Computed values

formula; space group; case; experiment; functional; remark; result
orthorhombic LaYPtZn; Amm2; -; -; r²SCAN; -; "Re ε_r at 633 nm wavelength -8.7; imaginary part of the dielectric constant at a wavelength of 633 nm 12"
Ag3AuSeS; I213; -; -; r²SCAN; -; "elastic constant C11 72.2 GPa; elastic constant C12 53.6 GPa; elastic constant C44 16.3 GPa"
rhombohedral MoPt2Al4; R-3m; -; -; optB88-vdW; -; N(E) within ~0.4 eV of E_F 0.647 states/eV per atom
monoclinic InCrGaF6; C2; -; -; PET-OMat-S (machine-learned potential); -; bulk modulus B_0 29 GPa
CaZn2N2; P-3m1; (0001) surface; -; r2SCAN+D3; -; "surface ionisation energy I at the semilocal level 3.93 eV; surface semilocal EA 2.73 eV"
tetragonal SrTiPd6; P4/mmm; -; -; r²SCAN; -; "reflectance at a wavelength of 450 nm 53 %; reflectance at a wavelength of 550 nm 54 %; reflectance at a wavelength of 633 nm 63 %; reflectance at a wavelength of 650 nm 64 %"
Zr3NiIrPtAl3; P-6; -; -; r²SCAN; -; bulk modulus B_0 163 GPa
V6Ni16Si7 G-phase; -; -; -; r²SCAN; -; bulk modulus B_0 202 GPa
triclinic Dy2Co(SO4)2(TeO3)2; P-1; -; -; r2SCAN+U and HSE06; -; "clamped-ion dielectric permittivity ε(∞) 3.19; lattice contribution to the static dielectric constant 5.30; refractive index 1.78; birefringence magnitude 0.101; sub-gap reflectivity R 0.079; electronic polarizability α_e 28.7 Å³ per formula unit"
tetragonal YScOSe2; P4/nmm; 300 K; -; r²SCAN; -; "v_median of heat carriers along the axis of largest κ 2.1 km/s; median relaxation time of heat-carrying phonons along the highest-κ direction 5.2 ps"
tetragonal Mn2VGa; P4/mmm; -; -; r²SCAN; -; "ρλ product along the least favorable axis 21.7 ×10⁻¹⁶ Ω m²; degree of transport spin polarisation 91 %"
tetragonal Ni2Pd9InSe2; P4/mmm; double counting: fixed, bands: r2scan, kelvin: 600; -; r2SCAN+DMFT at 600 K with a fixed double counting; -; magnetic-ion share of the DMFT DOS at the gap edge where that share is smaller (0 if gapless or if a wide band sets the gap) 0.00 %
monoclinic Sb2TeS2; C2/m; -; -; r2SCAN+rVV10; -; "n(Sb 5s) per atom summed over filled states 1.9; centroid of the occupied Sb 5s PDOS (E_VBM = 0) -8.68 eV; n(Sb 5p) per atom summed over filled states 2.5; n(Te 5s) per atom summed over filled states 1.9; centroid of the occupied Te 5s PDOS (E_VBM = 0) -10.84 eV; n(Te 5p) per atom summed over filled states 4.3"
monoclinic MgPd2Cu2; C2/m; -; -; r²SCAN; -; "L* value 81; colour parameter a* 0.00; b* coordinate in CIELAB colour space 4; CIE 1976 a,b chroma 4"
hexagonal Cs2Ni3S4; P63/mmc; Sr_Cs, at the allowed chemical potentials that minimize its formation energy; -; r2SCAN+rVV10 with HSE06 band edges; further charges may be stable; ΔE_f(q = +1) with the Fermi energy at the VBM 0.61 eV
ErCu3O2(SeO3)2Cl; Pmmn; -; -; r2SCAN+U; -; "depth of the opposite-spin VBM below the overall VBM 0.17 eV; CBM offset between the two spin channels 1.36 eV"
monoclinic Cu2ZnSiSe2S2; C2; -; -; perturbation theory (r2SCAN); -; electronic dielectric constant supplied to AMSET 7.5
triclinic C14H17Cl3CuN2O2; P-1; -; -; r2SCAN+rVV10; -; "n(N 2p) per atom summed over filled states 3.3; centroid of the occupied N 2p PDOS (E_VBM = 0) -4.83 eV; n(H 1s) per atom summed over filled states 0.6; centroid of the occupied H 1s PDOS (E_VBM = 0) -5.27 eV; n(Cu 3d) per atom summed over filled states 9.3; centroid of the occupied Cu 3d PDOS (E_VBM = 0) -2.75 eV"
monoclinic Ta4MoVC6(110) surface; C2/m; thickness t = 8.8 Å; -; HSE06; -; computed E_g 0.00 eV
rhombohedral GaAlBi2(11-20) surface; R3m; thickness t = 9.0 Å; -; PBEsol; -; surface ionization potential 4.21 eV
PbSeO3; P21/m; -; density = 7 g/cm³ (monoclinic, 298 K); r2SCAN+rVV10; -; "ρ_calc 7.14 g/cm3; decomposition energy (negative if stable) -63 meV per atom; atomisation energy per atom 4.03 eV atom⁻¹"
monoclinic Fr3CeF6; C2/m; -; -; r2SCAN+U shifted to the HSE06 gap; -; "photon energy at which the direct absorption coefficient reaches 1 μm⁻¹ 5.15 eV; computed E_onset − E_g 2.12 eV; photon energy at which the direct absorption coefficient reaches 10 μm⁻¹ 8.72 eV; direct absorption coefficient at 589 nm 0.00 per μm; maximum theoretical PV efficiency for a 0.5-micrometer-thick absorber (direct absorption only) 0.0 %"
SrZr2O5; Fddd; -; -; r²SCAN; -; atomic volume 13.9 Å^3/atom
P4/nmm SnO(001) on C2/c BiVO4(010); -; -; -; r2SCAN+rVV10; -; "ideal work of separation 0.590 J/m²; shortest interatomic distance across the interface 2.92 Å; interface dipole -1.11 eV"